Calculations on TbCo3Ga2 (space group #191) with DFT (r2SCAN) yield a largest spin moment within a sphere without 4f moments of 1.85 μB.